{"compound": "cubic tripotassium bismuthide", "method": "r2SCAN+rVV10", "conventional cell volume [Å³]": 620.2, "number of atoms in the cell": 16}
{"compound": "KNa3Pb4Te2Se4", "space_group": "R-3m", "method": "r2SCAN+rVV10", "conventional cell volume (hexagonal axes) [Å³]": 2528, "number of formula units Z": 6}